Computed values

Compound & Space group & System & Theory & Remark & Work function [eV] \\
\hline
Mn$_2$CoAl$_2$B$_2$ & Cmmm, orthorhombic & (061) surface & r2SCAN meta-GGA & - & 4.7 \\
ZnSnO3 & - & sheet & DFT-LDA & doubtful & 5.6 \\
BaIrSi & P4/nmm, tetragonal & (001) surface, outermost layer Ba, subsurface Si & r2SCAN+rVV10 & - & 2.7 \\
ScRe$_2$Os$_2$B$_3$C$_2$ & P6$_3$/mmc, hexagonal & (0001) surface & r2SCAN meta-GGA & - & 3.0 \\
ZrS$_2$ & - & vanadium replacing zirconium in a sheet, dopant: V, 11.1% & DFT (PBEsol) & - & 5.9 \\
Sr$_2$Ag$_6$In & P-3m1, trigonal & (11-20) surface, film thickness 12.3 Å & r2SCAN meta-GGA & - & 3.7 \\
Ca$_5$ZnIn$_4$ & P4/mmm, tetragonal & (110) surface, film thickness 5.3 Å & r2SCAN meta-GGA & doubtful: the cells may differ in a second way, such as a distortion that only some of them made, so their differences needn't come from the stated change & 3.0 \\
SrIrIn$_6$ & Pmma, orthorhombic & (100) surface, outermost layer 2 In, subsurface In & r2SCAN meta-GGA & - & 4.5 \\
Zr$_3$AuIn$_2$ & P4/mmm, tetragonal & (103) surface, outermost layer Zr$_3$AuIn$_2$, subsurface Zr$_3$AuIn$_2$ & r2SCAN meta-GGA & - & 4.1 \\
Pt$_3$TeS$_2$Se$_3$ & - & phosphorus replacing selenium (site 3 of 3) in a sheet, on 1 of 9 sublattice sites & DFT (PBEsol) & doubtful & 4.9 \\
Mg$_{14}$Ag$_{13}$ & Pm-3m, cubic & (110) surface & r2SCAN meta-GGA & - & 4.1 \\
Mg2PtSn & P63/mmc & (0001) surface, 8.4 Å film & DFT-LDA & - & 3.0 \\
Sr$_2$AgGa & Amm2, orthorhombic & (010) surface, film thickness 6.8 Å & DFT (PBEsol) & - & 3.0 \\
Ti$_2$AlN & R3m, rhombohedral & (01-12) surface, outermost layer Al, subsurface Ti & r2SCAN meta-GGA & - & 4.0 \\
Co$_4$Pd & R-3m, rhombohedral & (01-15) surface & r2SCAN+rVV10 & - & 5.0 \\
CeAsO & I4/mmm, tetragonal & (101) surface & r2SCAN meta-GGA & - & 3.8 \\